Computed values

MnAg₂Au (I-4m2) by DFT (r2SCAN) → hull distance 77 meV per atom, cohesive energy E_c 3.19 eV per atom, DOS(E_F) 0.33 per eV per atom, bare Sommerfeld coefficient 3.12 mJ/(mol K²), D_calc 11.46 g/cm³, ΔH_f (incl. SOC) -0.101 eV per atom
Co4ZnGa3 (R-3m) by DFT (r2SCAN) → hull distance 22 meV per atom, cohesive energy E_c 3.75 eV per atom, DOS(E_F) 0.29 per eV per atom, bare Sommerfeld coefficient 5.52 mJ/(mol K²), D_calc 9.15 g/cm³
Sc4AuZn3 (P4/mmm) by DFT (r2SCAN) → hull distance 0.0 meV per atom, cohesive energy E_c 3.52 eV per atom, DOS(E_F) 0.55 per eV per atom, bare Sommerfeld coefficient 10.32 mJ/(mol K²), D_calc 6.38 g/cm³, ΔH_f (incl. SOC) -0.542 eV per atom
Bi₃Te₂S (P-3m1) by r2SCAN+rVV10 → hull distance 53 meV per atom, cohesive energy E_c 2.85 eV per atom, DOS(E_F) 0.03 per eV per atom, bare Sommerfeld coefficient 0.36 mJ/(mol K²), D_calc 7.82 g/cm³, ΔH_f (incl. SOC) -0.157 eV per atom; vs expt.: density 8.13 g/cm³ (sulphotsumoite, calculated from cell, X-ray)